Calculated properties

According to r²SCAN+rVV10, orthorhombic Bi2CdSrRb2 (space group Pmc2_1) has an average QTAIM atomic volume of Rb of 30.3 Å3, an average QTAIM atomic volume of Sr of 22.4 Å3, an average QTAIM atomic volume of Cd of 28.9 Å3 and an average QTAIM atomic volume of Bi of 54.1 Å3.